Calculated properties

We ran r²SCAN on orthorhombic Fe6GeTe4Se4 [C222, No. 21] and found that its magnetization M is 0.0 μ_B/atom.
We ran r2SCAN-L on monoclinic CoNi5 [C2/m, No. 12] and found that its magnetization M is 0.8 μ_B/atom.
When the (11-20) face of trigonal CoNi4Cu3 [P3m1, No. 156] (3.7 Å thin film) is calculated with HSE06, the magnetization M is 0.7 μ_B/atom.
When monoclinic C10H16CdN6NiO2 [C2/c, No. 15] is calculated with r2SCAN+rVV10, the magnetization M is 0.0 μ_B/atom.
We ran r²SCAN on orthorhombic Ag2CdVS2Te2 [Fmm2, No. 42] and found that its magnetization M is 0.1 μ_B/atom.
When tetragonal Cs2VBr2Cl4 [I4/mmm, No. 139] is calculated with r2SCAN+U+rVV10, the magnetization M is 0.1 μ_B/atom.
When monoclinic Ta3Bi5 [P21/m, No. 11] is calculated with r2SCAN+rVV10, the magnetization M is 0.0 μ_B/atom.
We ran r²SCAN on tetragonal BaMnFeP2 [I-4m2, No. 119] (remark: doubtful: the cells may be in different spin or electronic states, so their differences needn't come from the stated change) and found that its magnetization M is 0.2 μ_B/atom.
We ran r2SCAN+rVV10 on tetragonal HfMn2Ni9 [P4/mmm, No. 123] (uniaxial strain ε = +1.5% along [100]) and found that its magnetization M is 0.9 μ_B/atom.
When monoclinic Ni2CrS4 [Cm, No. 8] is calculated with r²SCAN, the magnetization M is 0.3 μ_B/atom.
We ran r²SCAN on monoclinic FeNiAs [Pm, No. 6] and found that its magnetization M is 0.0 μ_B/atom.
When monoclinic Rb2VF2Cl4 [C2/m, No. 12] is calculated with LDA+U, the magnetization M is 0.1 μ_B/atom.
We ran r²SCAN on tetragonal Y3Fe2Hg [P4/mmm, No. 123] (remark: not the ground state; doubtful: it relaxed to a cell whose proportions differ from the given one's by over 8%) and found that its magnetization M is 0.6 μ_B/atom.
We ran PBEsol on tetragonal FePd2Cu [P4/mmm, No. 123] (uniaxial strain ε = +1.5% along [001]) and found that its magnetization M is 0.9 μ_B/atom.
When monoclinic MgCoSi2O6 [C2/c, No. 15] is calculated with r2SCAN+U, the magnetization M is 0.0 μ_B/atom.
When monoclinic HfZrC [C2/m, No. 12] is calculated with r²SCAN, the magnetization M is 0.0 μ_B/atom.
We ran r²SCAN on Ca2MnS3 [C2/m] (at 6 GPa) and found that its magnetization M is 0.0 μ_B/atom.
When orthorhombic TlCuZnI4 [I222, No. 23] is calculated with r²SCAN, the magnetization M is 0.0 μ_B/atom.
We ran r²SCAN on monoclinic NaTa3O8 [P21/c, No. 14] and found that its magnetization M is 0.0 μ_B/atom.
When monoclinic Sr5Ta6O20 [P21, No. 4] is calculated with r2SCAN+rVV10, the magnetization M is 0.0 μ_B/atom.
When tetragonal Zn4SbAsI2 [I-42m, No. 121] is calculated with r2SCAN+rVV10, the magnetization M is 0.0 μ_B/atom.
We ran r2SCAN+rVV10 on Cs2KNp2S7 [I4/mmm] and found that its magnetization M is 0.0 μ_B/atom.
We ran r²SCAN on tetragonal PbBiOF3 [P4/nmm, No. 129] and found that its magnetization M is 0.0 μ_B/atom.
When cubic Ru3Si [Fm-3m, No. 225] is calculated with TASK, the magnetization M is 0.8 μ_B/atom.
We ran r2SCAN+D3(BJ)+SOC on LaMnSi [P4/nmm] and found that its magnetization M is 0.7 μ_B/atom. Experimentally, it has a saturation moment per atom of 0.08 μB (PbFCl type).
When LaTh4As5 [C2/m] is calculated with r²SCAN, the magnetization M is 0.0 μ_B/atom.
We ran r²SCAN on hexagonal V2GeN [P63/mmc, No. 194] and found that its magnetization M is 0.0 μ_B/atom.
When SnSF2 [I-4] is calculated with r2SCAN+rVV10, the magnetization M is 0.0 μ_B/atom.
We ran r²SCAN on rhombohedral MnGe3S2Te2 [R-3m, No. 166] and found that its magnetization M is 0.6 μ_B/atom.
When hexagonal MnNi6Hg [P-6m2, No. 187] is calculated with r2SCAN-L, the magnetization M is 0.9 μ_B/atom.
We ran r²SCAN on the (0001) face of rhombohedral PtNi2Cu3 [R-3m, No. 166] (6.3 Å thin film) (remark: doubtful) and found that its magnetization M is 0.3 μ_B/atom.
We ran r²SCAN on LuSbO4 [P2/c] and found that its magnetization M is 0.0 μ_B/atom.